Calculated properties

Within HSE06 + spin-orbit coupling, holes in ScF3 (P6/mmm) is found to have a Seebeck coefficient at 600 K (doping 1e+18 per cm³) of 834 μV/K, a Seebeck coefficient at 600 K (doping 1e+19 per cm³) of 636 μV/K, a Seebeck coefficient at 600 K (doping 1e+20 per cm³) of 438 μV/K and a Seebeck coefficient at 600 K (doping 1e+21 per cm³) of 239 μV/K. CB electrons in Bi3SbTe6 (P21/m) was studied in r2SCAN + spin-orbit coupling (remark: The undoped crystal's own electrons and holes change the coefficient by 10 μV/K or more up to 10¹⁹ per cm³ at 600 K and up to 10²⁰ at 900 K, and the second set's often at heavier doping and lower temperature too. Those values hang on the gap, and on giving electrons and holes the same relaxation time. r2SCAN usually makes a gap too narrow. HSE06 gives these bands a gap of 0.48 eV), where its Seebeck coefficient at 600 K (doping 1e+18 per cm³) equals -172 μV/K, its Seebeck coefficient at 600 K (doping 1e+19 per cm³) equals -313 μV/K, its Seebeck coefficient at 600 K (doping 1e+20 per cm³) equals -180 μV/K and its Seebeck coefficient at 600 K (doping 1e+21 per cm³) equals -44 μV/K. P-type carriers in beryllium monoxide (F-43m) was studied in HSE06 + spin-orbit coupling, where its Seebeck coefficient at 600 K (doping 1e+18 per cm³) equals 780 μV/K, its Seebeck coefficient at 600 K (doping 1e+19 per cm³) equals 582 μV/K, its Seebeck coefficient at 600 K (doping 1e+20 per cm³) equals 385 μV/K and its Seebeck coefficient at 600 K (doping 1e+21 per cm³) equals 195 μV/K. Within HSE06 + spin-orbit coupling, electrons in ZrMoO5 (C2/c) is found to have a Seebeck coefficient at 600 K (doping 1e+18 per cm³) of -640 μV/K, a Seebeck coefficient at 600 K (doping 1e+19 per cm³) of -443 μV/K, a Seebeck coefficient at 600 K (doping 1e+20 per cm³) of -253 μV/K and a Seebeck coefficient at 600 K (doping 1e+21 per cm³) of -103 μV/K. Holes in Ga4SiO8 (C2/m) was studied in HSE06 + spin-orbit coupling (remark: The holes are so heavy that they may hop rather than move in bands, which the calculation assumes), where its Seebeck coefficient at 600 K (doping 1e+18 per cm³) equals 773 μV/K, its Seebeck coefficient at 600 K (doping 1e+19 per cm³) equals 574 μV/K, its Seebeck coefficient at 600 K (doping 1e+20 per cm³) equals 376 μV/K and its Seebeck coefficient at 600 K (doping 1e+21 per cm³) equals 177 μV/K. P-type carriers in YBO2Se (Cmc21) was studied in HSE06 + spin-orbit coupling, where its Seebeck coefficient at 600 K (doping 1e+18 per cm³) equals 587 μV/K, its Seebeck coefficient at 600 K (doping 1e+19 per cm³) equals 389 μV/K, its Seebeck coefficient at 600 K (doping 1e+20 per cm³) equals 192 μV/K and its Seebeck coefficient at 600 K (doping 1e+21 per cm³) equals 34 μV/K. Within HSE06 + spin-orbit coupling, p-type carriers in Ba3Zr2S7 (I4/mmm) is found to have a Seebeck coefficient at 600 K (doping 1e+18 per cm³) of 692 μV/K, a Seebeck coefficient at 600 K (doping 1e+19 per cm³) of 494 μV/K, a Seebeck coefficient at 600 K (doping 1e+20 per cm³) of 304 μV/K and a Seebeck coefficient at 600 K (doping 1e+21 per cm³) of 152 μV/K. CB electrons in tungsten diphosphide (Cmc21) was studied in r2SCAN + spin-orbit coupling (remark: The undoped crystal's own electrons and holes change the coefficient by 10 μV/K or more up to 10²¹ per cm³ at 300 K, up to 10²¹ at 600 K and up to 10²¹ at 900 K, and the second set's often at heavier doping and lower temperature too. Those values, of which some even have their sign reversed, hang on the overlap, and on giving electrons and holes the same relaxation time. r2SCAN can close a real gap. HSE06 gives these bands no gap), where its Seebeck coefficient at 600 K (doping 1e+18 per cm³) equals 1 μV/K, its Seebeck coefficient at 600 K (doping 1e+19 per cm³) equals 1 μV/K, its Seebeck coefficient at 600 K (doping 1e+20 per cm³) equals 1 μV/K and its Seebeck coefficient at 600 K (doping 1e+21 per cm³) equals -2 μV/K. Electrons in BaP10 (Cmc21) was studied in r2SCAN + spin-orbit coupling, where its Seebeck coefficient at 600 K (doping 1e+18 per cm³) equals -724 μV/K, its Seebeck coefficient at 600 K (doping 1e+19 per cm³) equals -526 μV/K, its Seebeck coefficient at 600 K (doping 1e+20 per cm³) equals -328 μV/K and its Seebeck coefficient at 600 K (doping 1e+21 per cm³) equals -137 μV/K. Holes in AlVO4 (Cmcm) was studied in r2SCAN + spin-orbit coupling, where its Seebeck coefficient at 600 K (doping 1e+18 per cm³) equals 703 μV/K, its Seebeck coefficient at 600 K (doping 1e+19 per cm³) equals 505 μV/K, its Seebeck coefficient at 600 K (doping 1e+20 per cm³) equals 311 μV/K and its Seebeck coefficient at 600 K (doping 1e+21 per cm³) equals 144 μV/K. CB electrons in MgSnF4 (P-1) was studied in HSE06 + spin-orbit coupling, where its Seebeck coefficient at 600 K (doping 1e+18 per cm³) equals -744 μV/K, its Seebeck coefficient at 600 K (doping 1e+19 per cm³) equals -546 μV/K, its Seebeck coefficient at 600 K (doping 1e+20 per cm³) equals -348 μV/K and its Seebeck coefficient at 600 K (doping 1e+21 per cm³) equals -160 μV/K. Within r2SCAN + spin-orbit coupling, p-type carriers in ZnGe(PO4)2 (C2/m) is found to have a Seebeck coefficient at 600 K (doping 1e+18 per cm³) of 663 μV/K, a Seebeck coefficient at 600 K (doping 1e+19 per cm³) of 465 μV/K, a Seebeck coefficient at 600 K (doping 1e+20 per cm³) of 271 μV/K and a Seebeck coefficient at 600 K (doping 1e+21 per cm³) of 107 μV/K. Within HSE06 + spin-orbit coupling, p-type carriers in Sc2GeO5 (C2/c) is found to have a Seebeck coefficient at 600 K (doping 1e+18 per cm³) of 705 μV/K, a Seebeck coefficient at 600 K (doping 1e+19 per cm³) of 507 μV/K and a Seebeck coefficient at 600 K (doping 1e+20 per cm³) of 308 μV/K. Within HSE06 + spin-orbit coupling, CB electrons in SrAgP (P63/mmc) is found to have a Seebeck coefficient at 600 K (doping 1e+18 per cm³) of -714 μV/K, a Seebeck coefficient at 600 K (doping 1e+19 per cm³) of -517 μV/K, a Seebeck coefficient at 600 K (doping 1e+20 per cm³) of -327 μV/K and a Seebeck coefficient at 600 K (doping 1e+21 per cm³) of -157 μV/K. Within HSE06 + spin-orbit coupling, CB electrons in Cu2ZnSiTe2S2 (C2) is found to have a Seebeck coefficient at 600 K (doping 1e+18 per cm³) of -479 μV/K, a Seebeck coefficient at 600 K (doping 1e+19 per cm³) of -292 μV/K, a Seebeck coefficient at 600 K (doping 1e+20 per cm³) of -142 μV/K and a Seebeck coefficient at 600 K (doping 1e+21 per cm³) of -62 μV/K. Within HSE06 + spin-orbit coupling, p-type carriers in Cr2ZrO8 (P-3m1) is found to have a Seebeck coefficient at 600 K (doping 1e+18 per cm³) of 853 μV/K, a Seebeck coefficient at 600 K (doping 1e+19 per cm³) of 654 μV/K, a Seebeck coefficient at 600 K (doping 1e+20 per cm³) of 456 μV/K and a Seebeck coefficient at 600 K (doping 1e+21 per cm³) of 259 μV/K.